Simulation summary

Calculations on the sodium niobium selenide Na<sub>3</sub>NbSe<sub>4</sub> in Pmn2<sub>1</sub>, no. 31 with r2SCAN+rVV10, at 0 K, by one route yield a spontaneous electric polarisation (P<sub>s</sub>) of 28.2 μC/cm2.
Calculations on the strontium bismuth niobium oxide Sr<sub>2</sub>BiNbO<sub>6</sub> in R3, no. 146 with r2SCAN, at 0 K, by one route yield a spontaneous electric polarisation (P<sub>s</sub>) of 62.5 μC/cm2.
Calculations on Cs2HAsO4·2H2O in P21/c with r2SCAN+rVV10, at 0 K, by one route yield a spontaneous electric polarisation (P<sub>s</sub>) of 0.0 μC/cm2.
Calculations on the thallium zinc iodide Tl<sub>2</sub>ZnI<sub>4</sub> in P2<sub>1</sub>, no. 4 with r2SCAN, at 0 K, by one route yield a spontaneous electric polarisation (P<sub>s</sub>) of 7.4 μC/cm2.
Calculations on LiSbO3 in R3c with r2SCAN+rVV10, at 0 K, by one route yield a spontaneous electric polarisation (P<sub>s</sub>) of 34.6 μC/cm2.
Calculations on the lithium aluminum fluoride Li<sub>3</sub>AlF<sub>6</sub> in R3, no. 146 with BEEF-vdW, at 0 K, by one route yield a spontaneous electric polarisation (P<sub>s</sub>) of 33.4 μC/cm2.
With r2SCAN+rVV10, at 0 K, by one route, we obtain for the lead bismuth selenide PbBi<sub>2</sub>Se<sub>4</sub> in R-3m, no. 166 a spontaneous electric polarisation (P<sub>s</sub>) of 0.0 μC/cm2.
Calculations on delta-AlO(OH) in Pmn2<sub>1</sub>, no. 31 with r2SCAN+rVV10, at 0 K, by one route yield a spontaneous electric polarisation (P<sub>s</sub>) of 21.8 μC/cm2.